- Sn2Co2ZrLa [P-3m1], using the LaZrCo2Ge2 cell parameters: DFT-HSE06 calculated band gap 0.00 eV